DFT results

formula	theory	remark	result
PdZr/a-SiO$_2$	r2SCAN	a learned potential made the glass	effective work function (EWF) 3.827 eV; work function of the metal surface exposed by separating the interface 3.660 eV
crystalline NbTaN$_2$/a-ZrO$_2$	r2SCAN	a learned potential made the glass; this method failed its lab check	effective work function (EWF) 4.644 eV
Mo$_3$Ir/a-SiO$_2$	r2SCAN	a learned potential made the glass	effective work function (EWF) 4.266 eV; work function of the metal surface exposed by separating the interface 4.201 eV
Ir$_3$Co/a-SiO$_2$	r2SCAN	a learned potential made the glass	effective work function (EWF) 4.878 eV; work function of the metal surface exposed by separating the interface 5.166 eV; W$_{sep}$ (unrelaxed) 0.662 J/m^2
Mo$_3$Ru/a-HfSiO$_4$	r2SCAN	a learned potential made the glass; this method failed a lab check: effective work function on HfO₂	effective work function (EWF) 4.195 eV
crystalline Ag on amorphous HfO2 with 7 O/nm² between them	r2SCAN	a learned potential made the glass; this method failed its lab check	effective work function (EWF) 6.389 eV
Sc$_3$Pt/a-ZrO$_2$	r2SCAN	a learned potential made the glass; this method failed a lab check: effective work function on HfO₂	effective work function (EWF) 3.611 eV
crystalline Mo3WN4 on amorphous HfO2 with 2 O/nm² between them	r2SCAN	a learned potential made the glass; this method failed its lab check	effective work function (EWF) 4.604 eV